compound  space group  case  functional  remark  result
Cu8Sb (copper antimonide)  I4/mmm, no. 139  -  DFT-r2SCAN  -  calculated band gap 0.00 eV
BaCu2GaGe  I-4m2  -  DFT-PBEsol  -  lowest optical phonon at the zone centre (negative if imaginary) 83.84 cm⁻¹
ZnAl2Se2S2  P2, no. 3  -  LDA+U  -  mean electron effective mass 0.44 m_e
RbNbP2O8  C2/m, no. 12  -  HSE06+BSE  -  binding energy of the lowest direct exciton 1.210 eV; energy of the lowest bright exciton 3.542 eV; refractive index at 589 nm with excitons 1.867
TaV2Ir3Rh3Zn3  Imm2, no. 44  -  DFT-HSE06  -  volume 13.8 Å³/atom
Li2PbGeSe2S2  C2, no. 5  -  DFT-r2SCAN  -  energy above hull 13 meV/atom; cohesive energy 3.50 eV/atom; density 4.70 g/cm³; formation energy with spin-orbit coupling -0.870 eV/atom
CuGaSnSe4  I-4  holes  r²SCAN + SOC  The undoped crystal's own electrons and holes change the coefficient by 10 μV/K or more up to 10¹⁹ per cm³ at 900 K, and the second set's often at heavier doping and lower temperature too. Those values hang on the gap, and on giving electrons and holes the same relaxation time. r2SCAN usually makes a gap too narrow. HSE06 gives these bands a gap of 1.31 eV  Seebeck coefficient at 300 K (doping 1e+18 per cm³) 560 μV/K; Seebeck coefficient at 300 K (doping 1e+19 per cm³) 364 μV/K; Seebeck coefficient at 300 K (doping 1e+20 per cm³) 188 μV/K; Seebeck coefficient at 300 K (doping 1e+21 per cm³) 78 μV/K
interface of La0.5Bi0.5Al0.5Lu0.5O3 with barium titanate, coherently strained to (001)-oriented BaTiO3  -  -  a dielectric-dependent hybrid + SOC  this method failed a lab check: barrier for electrons  electron barrier from the first layer into the second -1.187 eV